DFT results

* half-Heusler BiErNi: PET-OMat-S (machine-learned potential) unit cell volume 267.7 Å³, number of atoms in the cell 12